Calculations on Rb3SeS2 (P31m) with r²SCAN+rVV10 yield a density of 3.14 g cm⁻³, an energy above the convex hull of competing phases of 10 meV atom⁻¹ and a cohesive energy (E_coh) of 2.99 eV atom⁻¹.